With DFT-r2SCAN, we obtain for the iridium bismuth phosphide IrBiP (space group P2_1/c, no. 14) a root-mean-square displacement of Ir along one axis at 298 K of 0.054 angstrom, a root-mean-square displacement of Bi along one axis at 298 K of 0.062 angstrom and a root-mean-square displacement of P along one axis at 298 K of 0.063 angstrom.

With r2SCAN+rVV10, we obtain for the cesium vanadium sulfide CsVS2 (space group C2/c, no. 15) a root-mean-square displacement of Cs along one axis at 298 K of 0.151 angstrom, a root-mean-square displacement of V along one axis at 298 K of 0.116 angstrom and a root-mean-square displacement of S along one axis at 298 K of 0.137 angstrom.

Calculations on LaOPZn (space group P4/nmm, no. 129) with DFT-r2SCAN yield a root-mean-square displacement of La along one axis at 298 K of 0.075 angstrom, a root-mean-square displacement of Zn along one axis at 298 K of 0.100 angstrom, a root-mean-square displacement of P along one axis at 298 K of 0.088 angstrom and a root-mean-square displacement of O along one axis at 298 K of 0.083 angstrom.

Calculations on the rubidium iridium fluoride Rb2IrF6 (space group P-3m1, no. 164) with DFT-r2SCAN yield a root-mean-square displacement of Rb along one axis at 298 K of 0.139 angstrom, a root-mean-square displacement of Ir along one axis at 298 K of 0.109 angstrom and a root-mean-square displacement of F along one axis at 298 K of 0.152 angstrom.

With DFT-r2SCAN, we obtain for delafossite CuAlO2 (space group R-3m) a root-mean-square displacement of Cu along one axis at 298 K of 0.086 angstrom, a root-mean-square displacement of Al along one axis at 298 K of 0.058 angstrom and a root-mean-square displacement of O along one axis at 298 K of 0.062 angstrom.

Calculations on the calcium nickel silicide CaNiSi2 (space group Cmcm, no. 63) with DFT-r2SCAN yield a root-mean-square displacement of Ca along one axis at 298 K of 0.081 angstrom, a root-mean-square displacement of Ni along one axis at 298 K of 0.079 angstrom and a root-mean-square displacement of Si along one axis at 298 K of 0.082 angstrom.

With DFT-r2SCAN, we obtain for KZn(CO3)F (space group P-6c2) a root-mean-square displacement of K along one axis at 298 K of 0.122 angstrom, a root-mean-square displacement of Zn along one axis at 298 K of 0.095 angstrom, a root-mean-square displacement of C along one axis at 298 K of 0.090 angstrom, a root-mean-square displacement of O along one axis at 298 K of 0.113 angstrom and a root-mean-square displacement of F along one axis at 298 K of 0.149 angstrom.

With r2SCAN+rVV10, we obtain for the bismuth aluminum bromide BiAlBr6 (space group P-1, no. 2) a root-mean-square displacement of Bi along one axis at 298 K of 0.154 angstrom, a root-mean-square displacement of Al along one axis at 298 K of 0.154 angstrom and a root-mean-square displacement of Br along one axis at 298 K of 0.179 angstrom.

Calculations on Ba4Cu2Sc2O9 (space group Fmmm) with DFT-r2SCAN yield a root-mean-square displacement of Ba along one axis at 298 K of 0.085 angstrom, a root-mean-square displacement of Cu along one axis at 298 K of 0.081 angstrom, a root-mean-square displacement of Sc along one axis at 298 K of 0.072 angstrom and a root-mean-square displacement of O along one axis at 298 K of 0.101 angstrom.

With r2SCAN+rVV10, we obtain for S2Sc2Te (space group Immm, no. 71) a root-mean-square displacement of Sc along one axis at 298 K of 0.091 angstrom, a root-mean-square displacement of Te along one axis at 298 K of 0.158 angstrom and a root-mean-square displacement of S along one axis at 298 K of 0.089 angstrom.

With DFT-r2SCAN, we obtain for indium nitride (space group F-43m, no. 216) a root-mean-square displacement of In along one axis at 298 K of 0.075 angstrom and a root-mean-square displacement of N along one axis at 298 K of 0.079 angstrom.

Calculations on C16H12N2O2 (space group P-1) with r2SCAN+rVV10 yield a root-mean-square displacement of C along one axis at 298 K of 0.160 angstrom, a root-mean-square displacement of H along one axis at 298 K of 0.221 angstrom, a root-mean-square displacement of O along one axis at 298 K of 0.182 angstrom and a root-mean-square displacement of N along one axis at 298 K of 0.146 angstrom.

With DFT-r2SCAN, we obtain for the magnesium zinc arsenide Mg2ZnAs2 (space group P3m1, no. 156) a root-mean-square displacement of Mg along one axis at 298 K of 0.117 angstrom, a root-mean-square displacement of Zn along one axis at 298 K of 0.112 angstrom and a root-mean-square displacement of As along one axis at 298 K of 0.094 angstrom.

Calculations on the bismuth ruthenium oxide BiRuO4 (space group C2/c, no. 15) with DFT-r2SCAN yield a root-mean-square displacement of Bi along one axis at 298 K of 0.086 angstrom, a root-mean-square displacement of Ru along one axis at 298 K of 0.058 angstrom and a root-mean-square displacement of O along one axis at 298 K of 0.085 angstrom.

Calculations on strontium tetraphosphate (space group P-1, no. 2) with DFT-r2SCAN yield a root-mean-square displacement of Sr along one axis at 298 K of 0.097 angstrom, a root-mean-square displacement of P along one axis at 298 K of 0.082 angstrom and a root-mean-square displacement of O along one axis at 298 K of 0.112 angstrom.

Calculations on the lutetium magnesium sulfide Lu2MgS4 (space group Fd-3m, no. 227) with DFT-r2SCAN yield a root-mean-square displacement of Lu along one axis at 298 K of 0.092 angstrom, a root-mean-square displacement of Mg along one axis at 298 K of 0.100 angstrom and a root-mean-square displacement of S along one axis at 298 K of 0.092 angstrom.

With DFT-r2SCAN, we obtain for the Zr-Ga compound Zr2Ga (space group I4/mcm, no. 140) a root-mean-square displacement of Zr along one axis at 298 K of 0.076 angstrom and a root-mean-square displacement of Ga along one axis at 298 K of 0.077 angstrom.

With DFT-r2SCAN, we obtain for the Li-La-Bi compound Li3LaBi2 (space group P-3m1, no. 164) a root-mean-square displacement of Li along one axis at 298 K of 0.156 angstrom, a root-mean-square displacement of La along one axis at 298 K of 0.096 angstrom and a root-mean-square displacement of Bi along one axis at 298 K of 0.098 angstrom.

Calculations on Ni2TiO4 (space group Fd-3m) with r2SCAN+U yield a root-mean-square displacement of Ni along one axis at 298 K of 0.064 angstrom, a root-mean-square displacement of Ti along one axis at 298 K of 0.059 angstrom and a root-mean-square displacement of O along one axis at 298 K of 0.074 angstrom.

Calculations on the strontium zinc oxide Sr2ZnO3 (space group C2/c, no. 15) with DFT-r2SCAN yield a root-mean-square displacement of Sr along one axis at 298 K of 0.087 angstrom, a root-mean-square displacement of Zn along one axis at 298 K of 0.078 angstrom and a root-mean-square displacement of O along one axis at 298 K of 0.099 angstrom.

Calculations on double perovskite Ba2INaO6 with DFT-r2SCAN yield a root-mean-square displacement of Na along one axis at 298 K of 0.088 angstrom, a root-mean-square displacement of Ba along one axis at 298 K of 0.084 angstrom, a root-mean-square displacement of I along one axis at 298 K of 0.060 angstrom and a root-mean-square displacement of O along one axis at 298 K of 0.105 angstrom.

Calculations on tetragonal triiron boride (space group I-4, no. 82) with DFT-r2SCAN yield a root-mean-square displacement of Fe along one axis at 298 K of 0.066 angstrom and a root-mean-square displacement of B along one axis at 298 K of 0.078 angstrom.

With DFT-r2SCAN, we obtain for the strontium zinc chromium oxide SrZnCr2O8 (space group R-3, no. 148) a root-mean-square displacement of Sr along one axis at 298 K of 0.129 angstrom, a root-mean-square displacement of Zn along one axis at 298 K of 0.098 angstrom, a root-mean-square displacement of Cr along one axis at 298 K of 0.084 angstrom and a root-mean-square displacement of O along one axis at 298 K of 0.112 angstrom.

Calculations on alumotantite (aluminum tantalate) with DFT-r2SCAN yield a root-mean-square displacement of Al along one axis at 298 K of 0.057 angstrom, a root-mean-square displacement of Ta along one axis at 298 K of 0.050 angstrom and a root-mean-square displacement of O along one axis at 298 K of 0.063 angstrom.